At the HSE06 + spin-orbit coupling level, Cu3AsSeS3 in Cm shows an electron effective mass along the lightest direction of 0.28 m_0, an electron effective mass along the heaviest direction of 0.48 m_0, a m*_DOS (electrons) of 0.38 m_0, an electron effective density of states (Nc) at 300 K of 5.8e+18 cm^-3, an effective hole mass of 0.60 m_0 and a mh* in the lightest direction of 0.38 m_0.
At the HSE06 + spin-orbit coupling level, Bi2Se2S in R-3m shows an electron effective mass along the lightest direction of 0.080 m_0, an electron effective mass along the heaviest direction of 0.24 m_0, a m*_DOS (electrons) of 0.092 m_0, an electron effective density of states (Nc) at 300 K of 7e+17 cm^-3, an effective hole mass of 0.18 m_0 and a mh* in the lightest direction of 0.15 m_0.